First-principles data

1. Na3AlH6 [P21/c]: HSE high-frequency dielectric constant 3.08, refractive index n 1.75, n_max − n_min 0.005, below-bandgap Fresnel reflectance 0.075, electronic part of the polarisability (α_el) 10.9 Å³ per formula unit
2. Rb2CaH4 [I4/mmm]: HSE high-frequency dielectric constant 2.77, refractive index n 1.67, n_max − n_min 0.011, below-bandgap Fresnel reflectance 0.062, electronic part of the polarisability (α_el) 13.2 Å³ per formula unit
3. CaScS2F [P4/nmm]: r²SCAN high-frequency dielectric constant 5.29, ionic permittivity 12.3, refractive index n 2.30, n_max − n_min 0.136, below-bandgap Fresnel reflectance 0.155, electronic part of the polarisability (α_el) 13.0 Å³ per formula unit
4. BaCa2Y6O12 [P-6]: r²SCAN high-frequency dielectric constant 3.92, ionic permittivity 17.7, refractive index n 1.98, n_max − n_min 0.031, below-bandgap Fresnel reflectance 0.108, electronic part of the polarisability (α_el) 35.9 Å³ per formula unit
5. Zn3GaRhO6 [R3m]: HSE high-frequency dielectric constant 4.35, refractive index n 2.08, n_max − n_min 0.172, below-bandgap Fresnel reflectance 0.124, electronic part of the polarisability (α_el) 15.5 Å³ per formula unit
6. SrCu2(BO3)2 [I-42m]: HSE high-frequency dielectric constant 3.02, refractive index n 1.74, n_max − n_min 0.238, below-bandgap Fresnel reflectance 0.073, electronic part of the polarisability (α_el) 13.0 Å³ per formula unit
7. BOF [Cm]: r²SCAN and r²SCAN+rVV10 high-frequency dielectric constant 2.10, ionic permittivity 0.92, refractive index n 1.45, n_max − n_min 0.204, below-bandgap Fresnel reflectance 0.034, electronic part of the polarisability (α_el) 2.11 Å³ per formula unit
8. CaMnF5 [C2/c]: HSE high-frequency dielectric constant 2.16, refractive index n 1.47, n_max − n_min 0.058, below-bandgap Fresnel reflectance 0.036, electronic part of the polarisability (α_el) 6.76 Å³ per formula unit
9. C10H8ClCuN2S [P-1]: HSE high-frequency dielectric constant 3.40, refractive index n 1.84, n_max − n_min 0.266, below-bandgap Fresnel reflectance 0.088, electronic part of the polarisability (α_el) 26.4 Å³ per formula unit
10. HfTiO4 [I41/a]: r²SCAN high-frequency dielectric constant 5.32, ionic permittivity 22.8, refractive index n 2.31, n_max − n_min 0.180, below-bandgap Fresnel reflectance 0.156, electronic part of the polarisability (α_el) 8.97 Å³ per formula unit; vs expt.: HfTiO4 (orthorhombic, Pbcn): refractive index 2.2 (film, at 550 nm, annealed, XPS Hf:Ti 0.38:0.62)
11. LaMgMnSnO6 [Pc]: r²SCAN+U and HSE06 high-frequency dielectric constant 4.35, ionic permittivity 13.9, refractive index n 2.09, n_max − n_min 0.117, below-bandgap Fresnel reflectance 0.124, electronic part of the polarisability (α_el) 15.1 Å³ per formula unit
12. Zn2MnSbO6 [P1]: HSE high-frequency dielectric constant 4.49, refractive index n 2.12, n_max − n_min 0.152, below-bandgap Fresnel reflectance 0.129, electronic part of the polarisability (α_el) 13.8 Å³ per formula unit
13. KTaB2O6 [Pmn21]: HSE high-frequency dielectric constant 2.92, refractive index n 1.71, n_max − n_min 0.021, below-bandgap Fresnel reflectance 0.068, electronic part of the polarisability (α_el) 12.5 Å³ per formula unit
14. C3H11NO7P2Zn [P-1]: r²SCAN and r²SCAN+rVV10 high-frequency dielectric constant 2.57, ionic permittivity 2.78, refractive index n 1.60, n_max − n_min 0.052, below-bandgap Fresnel reflectance 0.054, electronic part of the polarisability (α_el) 18.2 Å³ per formula unit